Simulation summary

Task: estimate the PBEsol result for La2C (P4/mmm, tetragonal).
Answer: V/N 25.1 A^3/atom

Q: What does vdW-DF-cx give for Rb2MnFeC6N6 (Fm-3m, cubic) (keeping the Cs2MnFeC6N6 lattice) (remark: doubtful: a control may not isolate what it is meant to, or may not be quite as described)?
A: The net spin moment is 0.06 μ_B/atom.

Task: estimate the HSE06 result for Ga3Al3As4Sb2 (Cm, monoclinic).
Answer: calculated energy band gap 0.71 eV

Q: What does r2SCAN+rVV10 give for C12H18N4 (P21/c, monoclinic)?
A: The energy above the ground-state hull is 236 meV/atom, the cohesive energy Ec is 4.51 eV per atom and the volumetric mass density is 1.27 g/cc.

Q: What does r2SCAN+rVV10 give for Ba2ThTiS6 (C2/m)?
A: The b-axis electron effective mass is 0.56 m_0, the electron m* (∥ c) is 0.73 m_0 and the effective mass of electrons normal to the (100) plane is 2.3 m_0.

Q: What does r2SCAN with HSE06 band edges give for O(i) in mullite-type Bi2Al4O9 (remark: further charges may be stable)?
A: The zero-phonon line (ZPL) for electron capture at q = -1 is 2.25 eV, the Franck–Condon shift for electron capture at charge -1 is 1.12 eV, the mean phonon energy ħω for electron capture at q = -1 is 70 meV, the lower bound on the Huang–Rhys factor S for electron capture in charge state -1 is 16.0, the classical energy barrier to non-radiative electron capture by the defect in charge state -1 is 0.28 eV and the PL band maximum ħω_max for radiative capture of a CBM electron in charge state -1 is 1.13 eV.

Q: What does PBEsol+DMFT at 600 K with a fixed double counting, paramagnetic give for TiCrIr2 (I4/mmm, tetragonal) (double counting: fixed, bands: pbesol, kelvin: 600)?
A: The DMFT spectral gap in the paramagnetic state is 0.0 eV, the DMFT persistent local moment is 2.83 Bohr magnetons and the DMFT instantaneous local magnetic moment is 3.22 Bohr magnetons.

Q: What does r2SCAN+SOC give for electrons in Sr2Bi (I4/mmm) (remark: The undoped crystal's own electrons and holes change the coefficient by 10 μV/K or more up to 10²⁰ per cm³ at 300 K, up to 10²¹ at 600 K and up to 10²¹ at 900 K, and the second set's often at heavier doping and lower temperature too. Those values, of which some even have their sign reversed, hang on the overlap, and on giving electrons and holes the same relaxation time. r2SCAN can close a real gap. HSE06 gives these bands no gap)?
A: The Seebeck coefficient (1e+18 cm⁻³ doping, 300 K) is 9 μV/K and the Seebeck coefficient (1e+21 cm⁻³ doping, 300 K) is -19 μV/K.

Q: What does r2SCAN with HSE06 band edges give for H(i) in Bi3In4S10 (P-1, triclinic) (at the allowed chemical potentials that minimize its formation energy)?
A: The E_f(q = +1, EF = E_VBM) is 0.11 eV, the E_f(q = 0, EF = E_VBM) is 1.62 eV and the E_f(q = -1, EF = E_VBM) is 2.72 eV.

Task: estimate the r2SCAN+rVV10 result for C20H24N4O8 (P-1, triclinic).
Answer: me* (DOS) 9.1 m_0, CB effective density of states at 300 K 6.9e+20 cm⁻³, energy offset of the second conduction band from the first 0.41 eV, hole eff. mass 3.3 m_0, hole DOS effective mass 4.1 m_0 and effective density of states in the valence band at 300 K 2.1e+20 cm⁻³

Q: What does r²SCAN give for Ca3ZnIn (Cmcm, orthorhombic)?
A: The minimum calcium–zinc bond distance d_min is 3.20 Å and the minimum calcium–indium bond distance d_min is 3.21 Å.

Q: What does r²SCAN give for Hf3Fe8Sn (R3m, rhombohedral)?
A: The Sn 5p PDOS per atom integrated over occupied states is 3.2 and the band center ε_5p − EF of occupied Sn states is -3.87 eV.

Q: What does r²SCAN give for the (001) monazite-type lanthanum orthoarsenate surface (P21/c, monoclinic) (O-terminated, with 2 O beneath, from the bulk band edges)?
A: The surface ionization energy is 7.91 eV.

Task: estimate the r²SCAN result for MgZn3Po4 (P-43m).
Answer: average electron effective mass 0.03 m_0

Task: estimate the r²SCAN result for ordered CsFe2Se1.5S0.5 (Amm2, orthorhombic) (remark: without LO-TO splitting).
Answer: ω_max(Γ) 382 cm-1

Task: estimate the r2SCAN+rVV10 result for zinc(II) bromide (ZnBr2) (I41/acd, tetragonal).
Answer: ΔHf -1.01 eV per atom
In experiments on it, the formation enthalpy is -328.65 kJ/mol, or -1.1354 eV/atom (298.15 K).

Q: What does r2SCAN+rVV10 give for ZrV2N3 (P4/mmm, tetragonal)?
A: The ΔHf is -1.45 eV per atom.

Task: estimate the r²SCAN result for Ce2C3 (I-43d) (remark: metallic, and in good metals electrons carry most of the heat).
Answer: K/μ 1.64, longitudinal wave velocity 5.59 km/s, S-wave velocity VS 3.24 km/s, mean sound velocity vm 3.60 km/s, θD 436 K and κph,min 1.1 W/(m·K)
As measured, it has a Debye temperature of 199 K.

Q: What does PBE0 give for the O(i)-O(i) complex in indium gallium zinc oxide (InGaZnO4) (P2/m, monoclinic) (alloy with ordered site occupancy) (remark: O_i–O_i(-4) may not be converged; at or just beyond a band edge in HSE06)?
A: The (2-/4-) thermodynamic transition level above the valence band edge is 3.39 eV.

Q: What does PET-OMAD-S (machine-learned potential) give for ScInS2 (R-3m, rhombohedral)?
A: The lowest zone-centre optic mode frequency (negative when imaginary) is 51.43 cm-1.

Task: estimate the r2SCAN+rVV10 result for C11H17N5O5 (C2, monoclinic).
Answer: hole eff. mass (b direction) 4.3 m_0 and hole effective mass along the a axis 7.3 m_0

Q: What does r²SCAN give for Ta3Co4B7 (Cmcm, orthorhombic)?
A: The density of states at the Fermi level is 0.35 per eV per atom.

Q: What does r²SCAN give for YGaO3 (C2/c)?
A: The energy above the ground-state hull is 55 meV/atom, the cohesive energy Ec is 6.07 eV per atom and the volumetric mass density is 5.15 g/cc.

Task: estimate the r²SCAN result for RbInO2 (R-3m, rhombohedral).
Answer: calculated energy band gap 2.77 eV